formula & symmetry & method & remark & total magnetic moment [μB/formula unit] \\
\hline
Co2PtPdNi4 & Pmm2 & DFT (PBEsol) & another spin order may be lower & 6.95 \\
MgCu2-type ZrFe₂ & - & HSEsol & - & 3.94 \\
Rb₄MgP₂ & R3̄m, #166 & r2SCAN+rVV10 & - & 0.00 \\
Lu₂TiO₅ & Cmcm, #63 & r2SCANh & - & 0.00 \\
YBiCr₂O₆ & R3, #146 & HSE03 & other calculations of this phase find no net moment & 6.0 \\
CsV2OS2 & P4/mmm & r2SCAN meta-GGA & - & 0.00 \\
Pd2MnIn & Fm-3m & r2SCAN meta-GGA & the magnetic order is undecided & 4.4 \\
CsPd5AuI2 & P4/mmm & r2SCAN meta-GGA & - & 0.00 \\
InTe2 & P-3m1 & r2SCAN meta-GGA & - & 0.00 \\
YIn₃N₄ & R3̄m, #166 & r2SCAN meta-GGA & - & 0.00 \\
TlInVO₄ & P3̄m1, #164 & r2SCAN meta-GGA & - & 0.00 \\
Re₃SiAs₆ & I4/mmm, #139 & r2SCAN+rVV10 & - & 0.00 \\
S₂O₅ & P1̄, #2 & r2SCAN+rVV10 & - & 0.00 \\
CrCu₂ZnN & P4/mmm, #123 & AM05 & another spin order may be lower & 1.25 \\
SrAlSn & P-6m2 & r2SCAN meta-GGA & - & 0.00 \\
Zr5TaN6 & C2/m & r2SCAN meta-GGA & - & 0.00 \\
Fe₁₃Ge₃ & Pm3̄m, #221 & DFT (PBEsol) & - & 24.89 \\
K2CO3 & Pmmn & r2SCAN meta-GGA & - & 0.00 \\
MgVGaO₄ & Imma, #74 & LDA+U & other calculations of this phase find no net moment & 2.00 \\
Cu₄In & I4/m, #87 & r2SCAN meta-GGA & - & 0.00 \\
Li2VSiO5 & P4/nmm & r2SCAN+U & - & 0.00 \\
BeGeW₂Te₆ & P2₁, #4 & r2SCAN+rVV10 & - & 0.00 \\
Mg₁₁CdSb₆N₁₈ & P1, #1 & r2SCAN meta-GGA & - & 0.00 \\
MnIrNiIn & F4̄3m, #216 & revTPSS & another spin order may be lower & 4.65 \\